formula  symmetry  system  theory  result
CaLa₂Te₄  Cmcm  -  r²SCAN+rVV10  field gradient Vzz (Ca) 2.32 ×10²¹ V/m²; field gradient's asymmetry (Ca) 0.53; quadrupole coupling size (Ca) 2.29 MHz; highest NQR line (Ca) 0.476 MHz; field gradient Vzz (La) -2.59 ×10²¹ V/m²; field gradient's asymmetry (La) 0.25
HfNi₅Pt₆  Cmmm  -  DFT-r2SCAN  nearest neighbours (Ni–Pt) 2.58 Å; nearest neighbours (Hf–Pt) 2.71 Å
Ta2Ru3Ga  Cmmm  -  DFT-r2SCAN  states at the Fermi level 0.57 per eV per atom
Zr₄O₅N₂(1 1 1̄)  Cc  -  DFT-r2SCAN  surface energy 1.1 J/m2
CaPb2  R-3m  -  MACE-MPA-0 (machine-learned potential)  bulk modulus 28 GPa
Cu13Ge3MoS16  P-43n  (100) surface, ending in Cu5Ge (out of Cu7Ge) over 8 S, Cu6Ge2Mo, 8 S, Cu7Ge and 8 S  DFT-r2SCAN  work function 4.5 eV
CaPt₃P(2 0 1)  P4/nmm  terminated by P over Pt  DFT-r2SCAN  work function 4.5 eV
In₂Al₂AsSb₃  P3m1  -  PET-MAD-S 1.6+D3(BJ) (machine-learned potential)  volume 30 Å³/atom